Calculated properties

According to r2SCAN, Pd2AsO6 [P42/mnm] has a colour CIELAB (L*) of 59, a colour CIELAB (a*) of -5, a colour CIELAB (b*) of -5 and a colour CIELAB (C*) of 7.
According to r2SCAN shifted to the HSE06 gap, BaPbSn [P3m1] has a computed onset above band gap of 0.04 eV, an onset of direct absorption at 10 per μm of 0.27 eV, a direct absorption at 589 nm of 55 per μm and an efficiency of an ideal solar cell 0.5 μm thick by direct absorption of 1.3 %.
At the r2SCAN+rVV10 level, C14H13N3OS [P-1] shows an elastic constant (C45) of -3.9 GPa, an elastic constant (C46) of 0.2 GPa and an elastic constant (C56) of 2.0 GPa.
According to r2SCAN, MgPd2Cu [I4/mmm] has a plasma frequency of 5.46 eV, a rms Fermi velocity of 9.18 ×10⁵ m/s, a resistivity times mean free path of 15.5 ×10⁻¹⁶ Ω m², a lowest plasma frequency of 5.20 eV, a highest plasma frequency of 5.59 eV and a resistivity times mean free path along best axis of 15.0 ×10⁻¹⁶ Ω m².
According to HSE06, interstitial Zn in ZnTe [F-43m] has a zero phonon line (electron capture at charge +2) of 1.18 eV, a relaxation energy (electron capture at charge +2) of 0.33 eV, an emission peak if radiative (electron capture at charge +2) of 0.85 eV and an emission width at 300 K (electron capture at charge +2) of 0.31 eV.
According to r2SCAN, crystalline HfN on a-ZrO2 (remark: a learned potential made the glass; this method failed its lab check) has an effective work function of 3.475 eV.
At the r2SCAN level, Ba3ZrF10 [Cmcm] (temperature: 300 K) shows a lattice thermal conductivity of 0.95 W/(m K), an isotopically pure lattice thermal conductivity of 0.95 W/(m K), a lattice thermal conductivity in 100 nm grains of 0.89 W/(m K), a lattice thermal diffusivity of 0.41 mm²/s, an isochoric heat capacity of 2.31 MJ/(m³ K) and a heat capacity weighted anharmonic linewidth percent of frequency of 7.0.
According to r2SCAN, YHfAs2 [R-3m] has an interband ε2 (3 eV) of 10 and an interband ε2 (5 eV) of 12.